1. Nb₈BC₃ (C2/m, #12): MACE-MPA-0 (machine-learned potential) Hill-averaged shear modulus G_H 77.32 GPa, Hill-averaged Young's modulus 209.2 GPa, maximum phonon frequency at Γ (simulation cell) 572.2 cm^-1, mixing energy relative to Nb₂C and Nb₂B in the Pnnm structure -2.540 meV/atom, ν_H 0.353, longitudinal wave speed c_L in a polycrystal 6.644 km/s
2. SrPdAl₃ (I4mm, #107): DFT-r2SCAN mean atomic volume 20.9 Å^3/atom